Simulation summary

[r2SCAN meta-GGA] monoclinic Al2Si2O7 (C2/m): cell volume = 215.0 Å³, number of formula units Z = 2
[r2SCAN meta-GGA] orthorhombic Ta2NbSi6 (C222): cell volume = 260.4 Å³, number of formula units Z = 2